Compound & Space group & Case & Method & Result & experimental value \\
\hline
Co$_6$Pt$_{12}$Cu intermetallic & R$\bar{3}$, rhombohedral & - & r²SCAN & Co magnetic moment 2.22 μB & - \\
MnPt$_3$O$_8$ (manganese platinum oxide) & R$\bar{3}$m, rhombohedral & (0001) surface plane, outermost layer 4 O, subsurface MnPt$_3$ & r2SCAN+rVV10 & cleavage energy per unit area 28.6 meV Å⁻²; isotropic surface stress f (tensile positive) 0.3 N/m & - \\
La$_3$BiO$_7$ (lanthanum bismuth oxide) & Cmcm, orthorhombic & Cl in an interstitial position & r2SCAN, against HSE06's band edges & donor ionization energy 1.67 eV; distance of the deepest charge transition level from the closer band edge 1.05 eV; acceptor transition level relative to the valence band maximum 1.05 eV & - \\
TaW$_3$Mo$_4$ intermetallic & Pmmm, orthorhombic & neutral vacant W site (site 1 of 2), 32-atom host supercell, chemical potentials taken from the elemental phases & PBEsol & defect formation energy 3.8 eV & - \\
Pb(OH)Cl & C2/m & - & r2SCAN+rVV10 & per cent change in a-axis length for a unit-cell volume change of 1 per cent 0.21; Δb/b (%) per 1% ΔV/V 0.26; percent c-axis strain at 1% volumetric strain 0.38 & - \\
Zr$_5$TaN$_6$ (zirconium tantalum nitride) & C2/m, monoclinic & (001) surface plane, outermost layer half a layer of Zr, subsurface 3 N & r²SCAN & outward relaxation of surface Zr atoms relative to the slab center -0.21 Å & - \\
Zr$_6$CoNi intermetallic & Amm2, orthorhombic & - & r²SCAN & number of electrons in occupied 4d states per Zr atom 3.1; DOS-weighted average of E − E$_F$ over occupied Zr 4d states -1.60 eV; number of electrons in occupied 3d states per Co atom 7.9; DOS-weighted average of E − E$_F$ over occupied Co 3d states -1.95 eV; number of electrons in occupied 3d states per Ni atom 8.8; DOS-weighted average of E − E$_F$ over occupied Ni 3d states -2.55 eV & - \\
ordered SrTe$_{0.8}$Se$_{0.2}$ & I4/mmm, tetragonal & hole transport & HSE06 with spin–orbit coupling & Seebeck coefficient at 600 K and a carrier concentration of 1e+18 cm⁻³ 532 μV/K; Seebeck coefficient at 600 K and a carrier concentration of 1e+19 cm⁻³ 337 μV/K; Seebeck coefficient at 600 K and a carrier concentration of 1e+20 cm⁻³ 158 μV/K; Seebeck coefficient at 600 K and a carrier concentration of 1e+21 cm⁻³ 51 μV/K & - \\
bixbyite In2O3 & Ia-3 & +3% biaxial strain in the (111) plane & DD-r2SCANH & calculated min. direct gap 3.224 eV & unstrained In2O3 (Ia-3): band gap 2.6 eV \\
Fr2ScTe3 & Cmcm & - & r2SCAN+rVV10 & principal component of the electric field gradient at the francium site 8.55 ×10²¹ V/m²; EFG asymmetry parameter η at the Fr site 0.42; principal component of the electric field gradient at the scandium site 1.71 ×10²¹ V/m²; EFG asymmetry parameter η at the Sc site 0.14; magnitude of C$_Q$(Sc) 9.11 MHz; highest ν$_{NQR}$(Sc) 1.95 MHz & - \\
manganese disulfide & P2$_1$/m, monoclinic & - & HSE06 & calculated E$_g$ (direct) 1.13 eV & - \\
Cs3Na2UCl9 & P-3m1, trigonal & - & HSE06 & maximum absolute local magnetic moment on U (atomic-sphere integration) 1.87 μB & - \\
ordered Bi$_2$Se$_{1.5}$S$_{1.5}$ & Pmc2$_1$, orthorhombic & - & r2SCAN+D4 & sliding energy barrier 4.96 meV Å⁻²; sliding barrier ΔE$_{slide}$ (larger value if there are two inequivalent gaps) 4.96 meV Å⁻² & - \\
HfZrNiIr & F-43m & - & r²SCAN & average Bader charge of Hf 1.60 e; average Bader charge of Zr 1.60 e; average Bader charge of Ni -0.91 e; average Bader charge of Ir -2.28 e & - \\
FGT & P6$_3$/mmc, hexagonal & - & r2SCAN+rVV10 & N(E$_F$) including spin-orbit coupling 0.40 per eV per atom & - \\
LaEr$_3$S$_6$ (lanthanum erbium sulfide) & P2$_1$/m, monoclinic & evaluated at temperature T = 300 K & r²SCAN & κ$_{ph}$ ∥ a 2.6 W/(m K); b-direction phonon thermal conductivity k$_{ph}$ 4.3 W/(m K); lattice thermal conductivity along the c axis 3.5 W/(m K) & - \\